{"formula": "CuAu-I-type MnPt", "xc": "r²SCAN", "unit cell volume [Å³]": 29.38, "number of atoms in the cell": 2, "volume per atom [Å³]": 14.69}
{"formula": "Ba2 Cu2 Rh1", "sg": "R-3m", "xc": "HSE12", "unit cell volume (hexagonal axes, Z = 3) [Å³]": 479.7, "volume per atom [Å³]": 31.98}